Q: What does r2SCAN+rVV10 give for ordered Sr0.25Ca0.75Se [P-3m1, trigonal]?
A: The unit cell volume (8 atoms) is 218.1 Å³ and the volume per atom is 27.26 Å³.